PBEsol gives CdPb2S2Se [P-3m1] (P = 2 GPa) a lowest optical phonon frequency at Γ (imaginary shown as negative) of 54.24 cm^-1, an average lattice thermal conductivity at 300 K of 1.354 W/(m·K), a κL (⊥ c, 300 K) of 1.257 W/(m·K), a κL along the c axis at 300 K of 1.549 W/(m·K) and an orientation-averaged phonon thermal conductivity at 300 K for isotopically pure material of 1.356 W/(m·K).
r²SCAN predicts that Rh2Y3Ge4 [C2/m] has a C44 of 44.9 GPa, a C55 of 51.2 GPa, a C66 of 75.4 GPa, a C15 of 9.4 GPa, a C25 of 1.4 GPa and a C35 of -27.2 GPa.
r²SCAN predicts that Sn2InIr2RhY3 [Amm2] has an electronic DOS at the Fermi energy of 0.77 per eV per atom.
r²SCAN gives a (1 0 0) slab of tetragonal lanthanum oxide fluoride (outermost layer half a plane of LaOF, subsurface LaOF) an outward displacement of the outermost O atoms relative to the slab centre of -0.11 angstrom, an outward displacement of the outermost La atoms relative to the slab centre of -0.21 angstrom and an outward displacement of the outermost F atoms relative to the slab centre of -0.10 angstrom.
As measured, unstrained ZnGeP2 (chalcopyrite, I-42d) has a band gap of 2.2 eV (0 K, direct). r²SCAN gives chalcopyrite zinc germanium diphosphide [I-42d] (+3.6% biaxial strain parallel to (001), zero out-of-plane strain) a calculated energy gap of 1.28 eV.
r2SCAN+rVV10 predicts that KH2Br [Pmmn] has a formation enthalpy of -0.95 eV atom⁻¹.
r2SCAN+rVV10 gives MnCd4Te5 [I-4] a Mn-projected spin moment magnitude from a calculation with spin-orbit coupling of 4.37 μ_B.
RPBE gives a (0 0 1) slab of TaSiAs [P4/nmm] (slab: large) a H adsorption energy (RPBE) of 0.06 eV, a CO adsorption energy (RPBE) of -0.37 eV and a RPBE adsorption energy of H relative to that of CO of 0.42 eV.
r2SCAN+rVV10 predicts that cubic BAs (111)B on a hexagonal InGaO3 (10-10) substrate, fit 2 has a work of separation per unit area of 1.87 J m-2, a shortest interfacial contact distance of 1.37 angstrom and a dipole potential step across the interface of 1.40 eV.
r²SCAN predicts that Hg2Ge2AsP3 [C2] has a C44 of 49.0 GPa, a C55 of 32.4 GPa, a C66 of 50.4 GPa, a C15 of -14.2 GPa, a C25 of 1.3 GPa and a C35 of 11.0 GPa.
r2SCAN with spin–orbit coupling predicts that mobile holes (h⁺) in ScBaSe2F [P4/mmm] has a thermoelectric power at 300 K and a carrier density of 1e+18 cm⁻³ of 420 μV/K, a thermoelectric power at 300 K and a carrier density of 1e+19 cm⁻³ of 229 μV/K, a thermoelectric power at 300 K and a carrier density of 1e+20 cm⁻³ of 83 μV/K and a thermoelectric power at 300 K and a carrier density of 1e+21 cm⁻³ of 46 μV/K.
r²SCAN predicts that La3RhAl [C2/m] has an ωp of 2.43 eV, a √⟨v_F²⟩ of 2.95 ×10⁵ m/s, a ρ0λ product of 26.4 ×10⁻¹⁶ Ω m², a lowest plasma frequency ωp of 2.20 eV, a maximum plasma frequency of 2.78 eV and a ρ × λ (best axis) of 21.0 ×10⁻¹⁶ Ω m².
r²SCAN predicts that Sn2Pt9Mo [P4/mmm] has a Mo-projected spin moment magnitude from a calculation with spin-orbit coupling of 1.02 μ_B and a net spin magnetisation including spin-orbit coupling of 1.40 μB per formula unit.
DD-RSH-CAM gives a substitutional Cr impurity at the Li site (Cr_Li) in ferroelectric lithium metaniobate (remark: further charges may be stable) a zero-phonon transition energy for electron capture by the q = +3 defect of 4.60 eV, a mean phonon energy Eph for capture of an electron by the +3 charge state of 85 meV and a free-to-bound emission peak (radiative electron capture, initial q = +3) of 3.49 eV.
r²SCAN gives VCe3O6 [R-3] a magnetization M of 0.50 μB per atom.
revTPSS predicts that NiTaB [Cmcm] has a density of 12.77 g cm⁻³ and a total DOS at the Fermi energy of 0.35 per eV per atom.
HSE06 gives CePb2RbBr8 [P2/m] a magnitude of the largest Ce magnetic moment within atomic spheres of 0.99 μ_B.
r²SCAN predicts that AlCrB [Cmcm] has a shear modulus of 160 GPa and a Young's modulus of 380 GPa.
r2SCAN+U predicts that TiTa3O6 [R-3] (at 600 K) has a cubic-to-harmonic force ratio in percent at classical thermal displacements of 18, a percentage of the inverse lifetime of heat-carrying phonons due to four-phonon collisions of 4 and a coherence contribution to lattice thermal conductivity in percent of 6.
r²SCAN gives Cu2NiMg [I4/mmm] a bare Drude plasma energy of 6.42 eV, an unscreened plasma energy (minimum over polarisation directions) of 6.20 eV, a lowest plasmon energy of 10.79 eV, a localised surface plasmon Q factor (−ε1/ε2) for 633 nm light of 0.39, a solar absorptivity of the opaque material of 31 % and a luminous transmittance of a 10 nm thick film of 26 %.
r2SCAN+rVV10 gives KBiMgBr6 [P312] a me* in the ab plane of 1.2 mₑ and a me*[001] of 1.1 mₑ.
r²SCAN predicts that YTaCo [P4/nmm] has a ρλ along the worst axis of 21.9 ×10⁻¹⁶ Ω m².
HSE06+D3(BJ) gives C3H6N10O3 [P1] (P = 2 GPa) a calculated Eg (direct) of 2.523 eV.
PBEsol predicts that WRu2Cu [Ama2] has a cell volume per atom of 13.4 A^3/atom.
r2SCAN+rVV10 gives P4S7 [P21/c] a cell volume per atom of 23.8 A^3/atom.
r2SCAN's bands fitted to HSE06's (with spin-orbit coupling) gives ordered Cd0.5Zn0.5Sb [P212121] (temperature: 600, bands: hse06, carriers: electrons, doping: 19) an Eg used (HSE06+SOC) of 0.42 eV.
r²SCAN gives the (100) surface of Ba2SrBN3 [P4/mmm] (ending in half a plane of Ba2N over SrBN2) (remark: The ionisation energy lies outside the usual range, so it may be wrong) an outward displacement of the outermost Ba atoms relative to the slab centre of -0.14 angstrom and an outward displacement of the outermost N atoms relative to the slab centre of -0.62 angstrom.
Experiment gives CuAl2O4 (Fd-3m) a formation enthalpy of -1823 kJ/mol, or -2.6984 eV/atom (298 K). r2SCAN+U gives copper(II) aluminate [Cm] a formation enthalpy of -2.59 eV atom⁻¹.
r2SCAN+U gives CrZnP2O7 [P-1] a largest spin magnetic moment in an atom-centered sphere of 3.06 μ_B.
r²SCAN gives CuNiZr [I4mm] a lowest optical phonon frequency at Γ (imaginary shown as negative) of 156.2 cm^-1.
r2SCAN+U predicts that VSnMgCl6 [P-31c] has a formation enthalpy of -1.60 eV atom⁻¹.
r²SCAN gives In6Er11Si4 [I4/mmm] a n(Si 3p) per atom summed over filled states of 3.2 and a Si 3p-band center vs. EF (occupied states) of -2.05 eV.